Simulation summary

Formula, Symmetry, Case, Functional, Long-wavelength refractive index (IPA), Long-wavelength birefringence in the independent-particle approximation, lab value
spinel zinc gallate, "Fd-3m, no. 227", "gap: HSE06, wavelength: 589, thickness: 500", "r²SCAN with independent particles and HSE06's gap, at long wavelengths", 1.875, 0.000, "refractive index = 2.074 (spinel, single crystal, at 300 nm, ellipsometry)"